BaInPb (P6₃/mmc) by r²SCAN+rVV10 => cell volume per atom 35.0 Å^3/atom
Bi₂Co₃S₂ (I2₁3) by r²SCAN+rVV10 => calculated electronic band gap 0.00 eV
Br₆GdIn (C2) by r²SCAN+rVV10 => in-plane electron effective mass 1.0 m₀, electron density-of-states effective mass 0.72 m₀, effective DOS Nc (T = 300 K) 1.5e+19 cm^-3, energy of the next same-spin conduction band above the lowest conduction band 0.22 eV, E_CBM(opposite spin) − E_CBM 0.04 eV, hole effective mass mp* 2.1 m₀
Pt2Pd2Ni5 (C2/m) by HISS (remark: doubtful: the cells may be in different spin or electronic states, so their differences needn't come from the stated change) => net spin moment 0.61 μ_B/atom
CdMg₃₀O₃₂Zn (P4/mmm), at a temperature of 300 K by r²SCAN => lattice contribution to the thermal conductivity along a within one grain of size 100 nm 9.7 W/mK, lattice thermal conductivity κL of an individual 100 nm crystallite along the b axis 9.7 W/mK, phonon thermal conductivity in the c direction inside one 100 nm grain 9.2 W/mK
rhombohedral BFO, -1.5% [0001] uniaxial strain by GGA-PBEsol => frequency of the lowest Γ-point optical mode (negative values denote imaginary frequencies) 91.45 cm-1
BaCe₂O₄ (Pnma) by r²SCAN+U => O rms displacement from equilibrium along a, ⟨u_a²⟩^(1/2), at 298 K 0.105 angstrom, O rms displacement from equilibrium along b, ⟨u_b²⟩^(1/2), at 298 K 0.089 angstrom, u_rms,∥c(O, 298 K) 0.099 angstrom
BCW (P2/m), (1,1) superlattice by vdW-DF3-opt1 => calculated electronic band gap 0.00 eV